First-principles data

Calculations on Mo3Ti on amorphous ZrO2 with r²SCAN with HSE06 band edges (remark: a learned potential made the glass; doubtful) yield a Schottky barrier to the valence band of 3.918 eV.

Calculations on crystalline Mo3AlN4 on amorphous ZrO2 with r²SCAN with HSE06 band edges (remark: a learned potential made the glass; doubtful) yield a Schottky barrier to the valence band of 4.205 eV.

With r²SCAN with hybrid band edges, we obtain for GaN with an amorphous Be0.9Zr0.1O1.1 overlayer (remark: a learned potential made the glass) a ΔEv (hole barrier) of 1.781 eV.

Calculations on a crystalline Nb3Au gate electrode on amorphous HfO2, with 4.5 interfacial O atoms per nm² with r²SCAN with HSE06 band edges (remark: a learned potential made the glass; doubtful) yield a Schottky barrier to the valence band of 3.964 eV.

With r²SCAN+rVV10 with HSE06 band edges, we obtain for a Ca2N contact to 1L PbI2 (remark: the sheet didn't stay whole; this method failed a lab check: a barrier's change between two contacts, against spectra) a Schottky barrier to the valence band of 1.282 eV.

Calculations on a crystalline Ru3Ti gate electrode on amorphous HfO2, with 7 interfacial O atoms per nm² with r²SCAN with HSE06 band edges (remark: a learned potential made the glass; doubtful) yield a Schottky barrier to the valence band of 3.064 eV.

With r²SCAN with HSE06 band edges, we obtain for a crystalline Zr3ScN4 gate electrode on amorphous ZrO2 (remark: a learned potential made the glass; doubtful) a Schottky barrier to the valence band of 4.316 eV.

With r²SCAN with hybrid band edges, we obtain for GaN with an amorphous Hf0.7Tb0.3O1.85 overlayer (remark: a learned potential made the glass; 4f levels left out) a ΔEv (hole barrier) of 1.134 eV.

Calculations on amorphous Si0.6Hf0.4O2 on 4H-SiC with r²SCAN with hybrid band edges (remark: a learned potential made the glass) yield a ΔEv (hole barrier) of 2.789 eV.

With r²SCAN with HSE06 band edges, we obtain for a crystalline MoZrC2 gate electrode on amorphous ZrO2, with 2 interfacial O atoms per nm² (remark: a learned potential made the glass; doubtful) a Schottky barrier to the valence band of 4.113 eV.

Calculations on an OsW gate electrode on amorphous HfO2 with r²SCAN with HSE06 band edges (remark: a learned potential made the glass; doubtful) yield a Schottky barrier to the valence band of 3.662 eV.

Calculations on crystalline Nb3MoC4 on amorphous HfO2 with r²SCAN with HSE06 band edges (remark: a learned potential made the glass; doubtful) yield a Schottky barrier to the valence band of 3.675 eV.

Calculations on a crystalline Ag3Ti gate electrode on amorphous HfO2 with r²SCAN with HSE06 band edges (remark: a learned potential made the glass; doubtful) yield a Schottky barrier to the valence band of 4.203 eV.

Calculations on a Zr3Sn gate electrode on amorphous HfSiO4 with r²SCAN with HSE06 band edges (remark: a learned potential made the glass; doubtful) yield a Schottky barrier to the valence band of 4.75 eV.

With r²SCAN+rVV10 with HSE06 band edges, we obtain for the fcc Au(100)/cubic PbTe(100) interface (remark: this method failed a lab check: a barrier's change between two metals on one substrate) a Schottky barrier to the valence band of 0.636 eV.

Calculations on a Zr3Hf gate electrode on amorphous HfSiO4 with r²SCAN with HSE06 band edges (remark: a learned potential made the glass; doubtful) yield a Schottky barrier to the valence band of 4.803 eV.

With r²SCAN with HSE06 band edges, we obtain for Be3Ir on amorphous ZrO2 (remark: a learned potential made the glass; doubtful) a Schottky barrier to the valence band of 4.157 eV.

With r²SCAN with HSE06 band edges, we obtain for crystalline MoNb on amorphous HfO2 (remark: a learned potential made the glass; doubtful) a Schottky barrier to the valence band of 3.911 eV.

With r²SCAN with HSE06 band edges, we obtain for largely disordered Pb3Ni on amorphous ZrO2 (remark: a learned potential made the glass; doubtful) a Schottky barrier to the valence band of 3.882 eV.

Calculations on an Au gate electrode on amorphous Al2O3 with r²SCAN with HSE06 band edges (remark: a learned potential made the glass; doubtful) yield a Schottky barrier to the valence band of 3.17 eV.